Simulation summary

Formula  Space group  Case  experimental value  Functional  Result
A15 Mo₃Al  -  -  linear thermal expansion coefficient 7.7 10⁻⁶/K  GGA-PBEsol  mean linear thermal expansion coefficient at 300 K 5.823 10⁻⁶/K; mean Grüneisen parameter at 300 K 1.661; heat capacity at constant pressure at 300 K 91.16 J/(mol K); entropy at 298.15 K 100.28 J/(mol K)
Ca1 Se2 Y1  P4/mmm, #123  -  -  r²SCAN  entropy at 298.15 K 140.04 J/(mol K)
Co1 Ni1 W2  C2/m, #12  (010) facet, slab thickness = 6.9 Å  -  PBEsol+DMFT  electronic heat capacity coefficient γ 18.164 mJ/(mol K²)
Sm2RuGe2  C2/m  -  -  r²SCAN  states at Fermi level 0.56 per eV per atom; unenhanced Sommerfeld coefficient 6.65 mJ/(mol K²); density 8.40 g/cm³; net moment without 4f moments 0.29 μB per formula unit
ordered HfTa₀.₅Nb₀.₅N₂  P3m1, #156  -  -  PBEsol+DMFT  electronic heat capacity coefficient γ 3.052 mJ/(mol K²)
Cu1 In1 Lu1  P-62m, #189  -  -  r²SCAN  energy above hull 0.0 meV/atom; cohesive energy 4.00 eV/atom; states at Fermi level 0.32 per eV per atom; unenhanced Sommerfeld coefficient 2.28 mJ/(mol K²); density 9.87 g/cm³
B3 Mo3 Pt1  Cmcm, #63  -  -  r²SCAN  energy above hull 66 meV/atom; cohesive energy 6.30 eV/atom; states at Fermi level 0.36 per eV per atom; unenhanced Sommerfeld coefficient 6.02 mJ/(mol K²); density 10.97 g/cm³; formation energy with spin-orbit coupling -0.414 eV/atom
Ge2 Ir1 Y5  Pnma, #62  -  -  r²SCAN  energy above hull 10 meV/atom; cohesive energy 5.32 eV/atom; states at Fermi level 0.73 per eV per atom; unenhanced Sommerfeld coefficient 13.84 mJ/(mol K²); density 6.50 g/cm³; formation energy with spin-orbit coupling -0.885 eV/atom